Computed values

According to DFT (PBE), BaCaHf2O6 in P4/mmm has a volume of the conventional unit cell of 142.9 Å³, a number of formula units Z of 1 and a volume per atom of 14.29 Å³.
At the r2SCAN meta-GGA level, orthorhombic BaCaNi₃Ge₂ in Pmma shows a cell volume V (Z = 2) of 280.1 Å³.
According to r2SCAN meta-GGA, monoclinic AgCdScSe₃ in Cm has a volume of the conventional unit cell (Z = 2) of 337.0 Å³.
According to PET-OMat-S (machine-learned potential), trigonal Ba₃SrCo₂O₉ in P-3m1 has a unit cell volume (15 atoms) of 225.3 Å³.
At the r2SCAN meta-GGA level, tetragonal Ni₄NbV₃ in I4/mmm shows a unit cell volume of 195.6 Å³ and a number of atoms in the cell of 16.
At the DFT (PBEsol) level, SnGe3Si6 in Imm2 shows a volume of the conventional unit cell of 440.2 Å³ and a number of atoms in the cell of 20.
According to DFT (PBE), cubic Sn₇C in P-43m has a unit cell volume (Z = 1) of 246.3 Å³.
At the PET-MAD-S 1.6 (machine-learned potential) level, tetragonal Sr₃MgAg₂ in P4/mmm shows a unit cell volume (6 atoms) of 190.1 Å³.